Computed values

| crystal | space group | system | theory | remark | energy at which optical absorption first reaches 10 per micrometre [eV] | R(589 nm) [%] | index of refraction at 589 nm | k at 589 nm | index of refraction at 193 nm | k at 193 nm |
|---|---|---|---|---|---|---|---|---|---|---|
| Ba2Sc2O5 | Pbam | 2 GPa | RS-DDH | - | 6.090 | 10.51 | 1.959 | 0.000 | 2.531 | 0.202 |
| LaSiO | R-3m | - | mBJ | - | 1.798 | 31.08 | 3.237 | 0.913 | 1.651 | 1.745 |
| NaAg3ZrSe2S2 | Cmm2 | - | r2SCAN0+SOC | - | 4.403 | 15.02 | 2.265 | 0.000 | 2.030 | 1.341 |
| TlAlW2O8 | P-3m1 | - | PBEsol0 | - | 7.059 | 8.517 | 1.824 | 0.000 | 2.300 | 0.000 |
| CaBi2HfO6 | P-6m2 | - | B3PW91 | - | 4.146 | 16.11 | 2.341 | 0.012 | 2.619 | 0.810 |
| AgSbF4 | P4/mmm | - | LAK | - | 4.436 | 9.517 | 1.892 | 0.000 | 1.498 | 1.046 |
| trirutile Ta2VO6 | - | +3% biaxial strain parallel to (001), zero out-of-plane strain | r2SCANh | not the ground state | 1.910 | 22.92 | 2.655 | 0.647 | 2.338 | 1.227 |
| ordered Hf0.25Ti0.25Zr0.5S0.5Se1.5 | Pm | 1/1 superlattice | HSE06+D3(BJ) | - | 1.833 | 40.24 | 4.251 | 0.939 | 2.148 | 1.859 |